r²SCAN predicts that NaNbS2 (space group P63/mmc) (at 600 K) has a frequency at 50% cumulative lattice thermal conductivity of 102 cm⁻¹ and a frequency at 90% cumulative lattice thermal conductivity of 169 cm⁻¹.